First-principles data

Sc₄AlN₅ (space group I4/m, no. 87); hybrid DFT (HSE06); unit cell volume (20 atoms): 215.0 Å³; volume per atom: 10.75 Å³
MgSi₄C₄O (space group R3m, no. 160); r2SCAN+rVV10; unit cell volume (hexagonal axes): 306.6 Å³; number of formula units Z: 3
MgHf₂C (space group P6₃/mmc, no. 194); DFT-PBEsol; unit cell volume (Z = 2): 142.8 Å³
CaBi₂O₆ (space group P3̄1m, no. 162); r2SCAN+rVV10; unit cell volume: 130.6 Å³; number of formula units Z: 1; volume per atom: 14.51 Å³